First-principles data

When Dy2HfS5 (Pnma, no. 62) is calculated with r²SCAN, harmonic, the lowest Γ-point optical phonon frequency (r2SCAN, negative if imaginary) is 61 1/cm, the largest vibrational wavenumber at the Brillouin-zone centre (r2SCAN, LO shift omitted) is 367 1/cm, the minimum r2SCAN phonon frequency at cell-doubling zone-boundary points (negative if imaginary) is 38 1/cm, the phonon ω_min (r2SCAN, negative if imaginary, else 0) is 0 1/cm, the r²SCAN maximum phonon frequency ω_max is 368 1/cm and the first moment of the normalized r2SCAN phonon density of states is 200 1/cm.
We ran r²SCAN, harmonic on TiPt5Si (P4/mmm, no. 123) and found that its lowest Γ-point optical phonon frequency (r2SCAN, negative if imaginary) is 85 1/cm, its largest vibrational wavenumber at the Brillouin-zone centre (r2SCAN, LO shift omitted) is 383 1/cm, its minimum r2SCAN phonon frequency at cell-doubling zone-boundary points (negative if imaginary) is 48 1/cm, its phonon ω_min (r2SCAN, negative if imaginary, else 0) is 0 1/cm, its r²SCAN maximum phonon frequency ω_max is 389 1/cm and its first moment of the normalized r2SCAN phonon density of states is 167 1/cm.
We ran r²SCAN, harmonic on PuMnAl2 (Cmcm, no. 63) and found that its lowest Γ-point optical phonon frequency (r2SCAN, negative if imaginary) is 86 1/cm, its largest vibrational wavenumber at the Brillouin-zone centre (r2SCAN, LO shift omitted) is 323 1/cm, its minimum r2SCAN phonon frequency at cell-doubling zone-boundary points (negative if imaginary) is 32 1/cm, its phonon ω_min (r2SCAN, negative if imaginary, else 0) is 0 1/cm, its r²SCAN maximum phonon frequency ω_max is 332 1/cm and its first moment of the normalized r2SCAN phonon density of states is 194 1/cm.
When Mg2OsH6 (Fm-3m, no. 225) (element: Mg, at: X) is calculated with r²SCAN, harmonic, the lowest Γ-point optical phonon frequency (r2SCAN, negative if imaginary) is -117 1/cm, the largest vibrational wavenumber at the Brillouin-zone centre (r2SCAN, LO shift omitted) is 2151 1/cm, the minimum r2SCAN phonon frequency at cell-doubling zone-boundary points (negative if imaginary) is -95 1/cm, the phonon ω_min (r2SCAN, negative if imaginary, else 0) is -117 1/cm, the r²SCAN maximum phonon frequency ω_max is 2152 1/cm and the lowest phonon frequency at the X point (r2SCAN, imaginary frequencies shown as negative) is -95 1/cm.